First-principles data

compound	symmetry	functional	remark	result
NaSnAs	R3m, no. 160	DFT (PBEsol)	-	unit-cell volume (hexagonal axes) 244.5 Å³; number of formula units Z 3
ordered Hg0.5Zn0.5Se	P3m1, no. 156	PET-MAD-S 1.6 (machine-learned potential)	-	cell volume 104.4 Å³; number of atoms in the cell 4
SrCaZr2O6	I-42m, no. 121	TM	-	cell volume 271.5 Å³; number of formula units Z 2; volume per atom 13.57 Å³
Cd4MgSe5	I-4m2, no. 119	rSCAN	-	cell volume 566.0 Å³; number of formula units Z 2
1T-PdTe2	-	DFT (PBEsol)	-	conventional cell volume (Z = 1) 72.02 Å³; volume per atom 24.00 Å³
Co3Ir	Pm-3m, no. 221	DFT (PBE)	doubtful	unit-cell volume 47.94 Å³; number of formula units Z 1
V2MoS6	P-6m2, no. 187	r2SCAN+rVV10	-	unit cell volume (9 atoms) 164.6 Å³
Cu3P2	P-4m2, no. 115	HSE06 hybrid DFT	-	unit cell volume 69.61 Å³; number of formula units Z 1; volume per atom 13.92 Å³
Mg3HgZnS5	R3m	SevenNet-0 (machine-learned potential)	-	cell volume V (hexagonal axes) 698.1 Å³; number of atoms in the cell 30
SrAgO2	C2/m	r2SCAN+rVV10	-	volume of the conventional unit cell (Z = 4) 242.8 Å³
Ti3Si4Ge2	C2, no. 5	PET-OMAD-S (machine-learned potential)	-	unit cell volume 258.1 Å³; number of formula units Z 2
GeSi5	Imm2, no. 44	DFT (PBE)	-	unit-cell volume 251.1 Å³; number of formula units Z 2
B6P5N	P-62m, no. 189	rVV10	-	cell volume 194.3 Å³; number of atoms in the cell 12
14H-SiC	P3m1, no. 156	DFT (PBE)	-	cell volume (28 atoms) 293.6 Å³; volume per atom 10.49 Å³
LaPt2Al	Cmcm, no. 63	r2SCAN meta-GGA	-	cell volume V 329.4 Å³; number of formula units Z 4
TiTa4Fe5	P4/mmm, no. 123	PET-OMat-S (machine-learned potential)	-	conventional cell volume (10 atoms) 140.9 Å³
SrSc2Se4	P2/m, no. 10	r2SCAN+rVV10	-	unit cell volume (Z = 1) 187.7 Å³
Pt3Cu2B	P4_332, no. 212	r2SCAN meta-GGA	-	unit cell volume (Z = 4) 309.4 Å³
MgBeS2	P3m1, no. 156	r2SCAN+rVV10	-	unit cell volume (4 atoms) 66.64 Å³; volume per atom 16.66 Å³
W2B	P4_2/mnm, no. 136	r2SCAN meta-GGA	-	unit cell volume 79.98 Å³; number of atoms in the cell 6
Hf3Ta3ZrV2	R3, no. 146	r2SCAN meta-GGA	-	unit cell volume (hexagonal axes, Z = 3) 510.6 Å³
La8Sb4AsS3	C2/m, no. 12	DFT (PBEsol)	-	volume of the conventional unit cell (Z = 2) 947.5 Å³
CuPt-ordered Ga0.5Al0.5As	-	DFT-LDA	-	cell volume V (hexagonal axes, 12 atoms) 272.3 Å³; volume per atom 22.69 Å³
ZrSi2GeO8	P2/m, no. 10	rigid-ion Morse (force field)	-	unit cell volume (12 atoms) 116.1 Å³
hcp Co	-	MACE-MPA-0 (machine-learned potential)	-	conventional cell volume 21.73 Å³; number of atoms in the cell 2; volume per atom 10.87 Å³
PtHfIrO6	Pmn2_1, no. 31	r2SCAN meta-GGA	-	unit cell volume (18 atoms) 203.8 Å³; volume per atom 11.32 Å³
Ti4N3	Cmmm, no. 65	r2SCAN meta-GGA	-	unit-cell volume 150.1 Å³; number of atoms in the cell 14
Co2Ge	Fm-3m, no. 225	HSE06 hybrid DFT	doubtful	unit-cell volume (12 atoms) 155.4 Å³
Sr2Mg3Ag	R-3m	r2SCAN meta-GGA	-	volume of the unit cell (hexagonal axes) 523.1 Å³; number of formula units Z 3
In2GaAlAs4	P-4m2	PET-OMat-S+D3(BJ) (machine-learned potential)	-	cell volume 204.6 Å³; number of formula units Z 1
Ca4Cu4As2BiSb	Imm2, no. 44	optB88-vdW	-	unit cell volume (Z = 2) 544.9 Å³; volume per atom 22.70 Å³
AgGaSe2	P4_2/m, no. 84	rSCAN	-	unit cell volume 251.6 Å³; number of formula units Z 2; volume per atom 31.45 Å³